With r2SCAN, we obtain for LiMg2Ga3 in P-3m1 a width of the hyperbolic range of photon energy of 0.18 eV, a chroma C* of 5, a lightness L* of 92, a redness a* of -3, a yellowness b* of 4 and a least plasma energy over polarisations of 5.63 eV.